crystal & symmetry & system & theory & remark & result \\
\hline
K3La2PrS6 & C2/m & - & r2SCAN+rVV10 & 4f levels left out & energy above the convex hull 0.0 meV/atom; density 3.55 g/cm3 \\
Sc3Ru4Zn5(11-20) surface & P-3m1 & - & DFT-r2SCAN & - & work function φ 4.1 eV \\
Rh2CoSn & I4/mmm & - & DFT-r2SCAN & - & imaginary part of the dielectric constant due to interband transitions at 3 eV 19; imaginary part of the dielectric constant due to interband transitions at 5 eV 7.0 \\
KSbSe2 & Cc & - & DFT-HSE06 & - & calculated energy band gap 2.1 eV \\
NiAs-type AuSn & - & -1% axial strain in the [0001] direction & PET-MAD-S 1.6 (machine-learned potential) & - & frequency of the lowest Γ-point optical mode (negative values denote imaginary frequencies) 45.92 1/cm \\
YCu2Ga5 & Immm & - & DFT-r2SCAN & - & ΔHf -0.3 eV/atom \\
CdBiP & I212121 & - & PET-OMAD-S (machine-learned potential) & - & isotropic shear modulus μ (Hill approximation) 17.56 GPa; E_VRH 45.55 GPa; Poisson's ratio (Hill) 0.297; longitudinal wave velocity of the polycrystalline aggregate 2.863 km/s; shear sound speed (polycrystalline) 1.538 km/s; Debye temperature from elastic wave velocities 172.0 K \\
SrNiCr2O8 & R-3 & - & r2SCAN+U & - & electron band mass 7.40 m_0 \\